| Crystal | Functional | Remark | Cahill-Pohl minimum thermal conductivity at 300 K [W m⁻¹ K⁻¹] | Cahill-Pohl lower limit to the thermal conductivity at high T [W m⁻¹ K⁻¹] | Longitudinal acoustic velocity [km s⁻¹] | Shear wave speed [km s⁻¹] |
|---|---|---|---|---|---|---|
| melt-quenched amorphous TaTiLaOx (Ta:Ti:La = 61:26:13) | r2SCAN+rVV10 | a learned potential made the glass | 0.80 | 0.87 | 4.27 | 2.31 |